crystal, space group, theory, result
Pd2Te3, "R-3m, #166", PET-OMat-S (machine-learned potential), cell volume (hexagonal axes) 736.3 Å³; number of formula units Z 6; volume per atom 24.54 Å³
CdRhNiHg, "F-43m, #216", rMS-RPBEl, volume of the conventional unit cell 253.9 Å³; number of formula units Z 4; volume per atom 15.87 Å³
Pd3Ni3Ag2AuGa6, R3, r2SCAN, "volume of the unit cell (hexagonal axes, Z = 3) 698.2 Å³; volume per atom 15.52 Å³"
CaLaAgFeO6, "P1, #1", r2SCAN+U, unit cell volume (20 atoms) 249.2 Å³; volume per atom 12.46 Å³
C15b MgLaNi4, -, PET-OMAD-S (machine-learned potential), cell volume V 347.5 Å³; number of atoms in the cell 24
K2SrZn2S4, "C2/m, #12", PBEsol, volume of the conventional unit cell 446.2 Å³; number of formula units Z 2
C2H3O3PPb, "R-3, #148", r2SCAN+rVV10, "unit-cell volume (hexagonal axes, Z = 18) 2300 Å³"
Ni2PtGa, P4/mmm, PBEsol, cell volume (4 atoms) 49.28 Å³; volume per atom 12.32 Å³
3R-silver nickelate, "R-3m, #166", r2SCAN+U, unit cell volume (hexagonal axes) 137.6 Å³; number of formula units Z 3
MgGa2O2, "P3m1, #156", r2SCAN, cell volume V 990.4 Å³; number of atoms in the cell 80
Mn2Hf3S8, "C2/m, #12", PET-OMat-S (machine-learned potential), unit cell volume 558.9 Å³; number of formula units Z 2
Ga3P2As, "P3m1, #156", r2SCAN+D3(BJ), cell volume V 124.6 Å³; number of formula units Z 1; volume per atom 20.77 Å³
Sr2MgO2(SO4), "Pca2_1, #29", r2SCAN, unit cell volume (40 atoms) 583.6 Å³
NiAs-type aluminum arsenide, -, PBEsol+D3(BJ), unit cell volume 69.85 Å³; number of atoms in the cell 4
SrGaSb, "R3, #146", PBEsol, unit cell volume (hexagonal axes) 1075 Å³; number of atoms in the cell 36
Sr2Lu2O5, "P4/mmm, #123", MACE-MPA-0 (machine-learned potential), unit cell volume (Z = 1) 147.0 Å³